Computed values

- TiPt2 (space group Immm): r²SCAN volume of the conventional unit cell 91.50 Å³, number of formula units Z 2
- CuPtF6 (space group P-31c): GGA-PBEsol volume of the conventional unit cell (Z = 2) 191.4 Å³, volume per atom 11.96 Å³
- Rb2U3Po6 (space group C2/m): r2SCAN+rVV10 volume of the conventional unit cell 952.8 Å³, number of formula units Z 2
- Ta2O2N (space group P-6): r²SCAN volume of the conventional unit cell (60 atoms) 698.4 Å³, volume per atom 11.64 Å³
- Ba6NiAu (space group P-31c): HSE06 volume of the conventional unit cell 832.5 Å³, number of atoms in the cell 16
- ZnSe (space group P3m1): r²SCAN volume of the conventional unit cell 363.7 Å³, number of atoms in the cell 16, volume per atom 22.73 Å³
- Ta3Rh (space group Pm-3n): GGA-PBEsol volume of the conventional unit cell (Z = 2) 133.4 Å³
- Co2Pd9Pt (space group P4/mmm): r²SCAN volume of the conventional unit cell 174.1 Å³, number of atoms in the cell 12
- CaLa4Mg (space group P4/mmm): r²SCAN volume of the conventional unit cell (Z = 1) 222.5 Å³, volume per atom 37.08 Å³
- ScPt5Sn2 (space group I4/mmm): GGA-PBEsol volume of the conventional unit cell (Z = 2) 267.9 Å³
- MgIn2Se4 (space group P2_1/m): r²SCAN volume of the conventional unit cell (Z = 2) 394.5 Å³
- Ta4AlC3 (space group P6_3/mmc): RPBE volume of the conventional unit cell 209.6 Å³, number of atoms in the cell 16
- LiAu (space group R-3m): PET-MAD-S 1.6 (machine-learned potential) volume of the conventional unit cell (hexagonal axes, 6 atoms) 93.31 Å³
- MnFe3B4 (space group Cm): MACE-MPA-0 (machine-learned potential) volume of the conventional unit cell 124.5 Å³, number of formula units Z 2, volume per atom 7.782 Å³
- KMg4Sb3 (space group R-3m): MACE-MPA-0+D3(BJ) (machine-learned potential) volume of the conventional unit cell (hexagonal axes, Z = 3) 692.9 Å³
- Bi2O2Te (space group I4/mmm): HSE06 volume of the conventional unit cell (Z = 2) 200.8 Å³